Computed values

Crystal	Space group	Theory	Remark	Result
As4 Be1 Ca1 Ge2	No. 82	B3LYP	-	magnetic moment 0.00 μB per formula unit
Ag1 Cu1 O4 V1	No. 62	DFT-r2SCAN	-	magnetic moment 0.00 μB per formula unit
Ca1 Sc2 Te4	No. 10	r²SCAN+rVV10	-	magnetic moment per formula unit 0.00 μB
Fe1 O6 Rb2 Ru1	No. 160	DFT-PBEsol	another spin order may be lower	net magnetisation per formula unit 1.31 μ_B
Cs1 F6 Os1	No. 148	MS0	other calculations of this phase find no net moment	total moment μ_tot 3.00 μB per formula unit
ThScBi	I4/mmm	r²SCAN+rVV10	-	total magnetic moment 0.00 μB/formula unit
Fe4 Rh2 Y1	No. 136	DFT-r2SCAN	-	net moment 12.52 μB/formula unit
RuTeS	Pmn21	r²SCAN+rVV10	-	total spin moment 0.00 μB/formula unit
cinnabar-type HgSe	-	DFT-r2SCAN	-	total magnetic moment per formula unit 0.00 μB
F6 Fe1 Ta1	No. 225	WC	another spin order may be lower	net moment 3.00 μB/formula unit
Li3 O4 U1	No. 139	PBEsol+U	other calculations of this phase find no net moment	magnetic moment 1.00 μB/formula unit
Br4 Cu1 Na1 Rb1	No. 2	r²SCAN+U+rVV10	-	net magnetisation per formula unit 0.00 μ_B